First-principles data

[r²SCAN] trigonal Nb2YbBa3O9 [P-3m1]: density of electronic states at εF = 0.41 per eV per atom
[r²SCAN] hexagonal PbAgLa [P63mc]: density of electronic states at εF = 0.074 per eV per atom
[r²SCAN] orthorhombic Sn3Ir2NiSc2La [Amm2]: density of electronic states at εF = 0.39 per eV per atom
[r²SCAN] orthorhombic CoScGe [Pnma]: density of electronic states at εF = 0.29 per eV per atom
[r²SCAN] D019 Rh3Mo [P63/mmc]: density of electronic states at εF = 0.84 per eV per atom
[r²SCAN] triclinic KH2C10O8S4 [P-1]: density of electronic states at εF = 0.10 per eV per atom
[r²SCAN] LaRuGa3 [Pm-3m]: density of electronic states at εF = 0.25 per eV per atom
[r2SCAN+rVV10] orthorhombic SnSb (tin antimonide) [Cmcm]: density of electronic states at εF = 0.35 per eV per atom
[r²SCAN] tetragonal Ga3RhYGe [I4mm]: density of electronic states at εF = 0.25 per eV per atom
[r²SCAN] orthorhombic Al4CoSc [Cmcm]: density of electronic states at εF = 0.36 per eV per atom
[r2SCAN+rVV10] monoclinic Y4SbAs2Se [P2/m]: density of electronic states at εF = 0.22 per eV per atom
[r²SCAN] orthorhombic Ir5Fe [Amm2]: density of electronic states at εF = 0.92 per eV per atom
[r²SCAN] MnFeRuSi [F-43m]: density of electronic states at εF = 0.56 per eV per atom
[r²SCAN] cubic AlCuPtNi [F-43m]: density of electronic states at εF = 0.48 per eV per atom
[r²SCAN] Fe2ZrIn [Pmma]: density of electronic states at εF = 0.54 per eV per atom
[r2SCAN+rVV10] monoclinic Ta2FeSe6 [C2/m]: density of electronic states at εF = 0.17 per eV per atom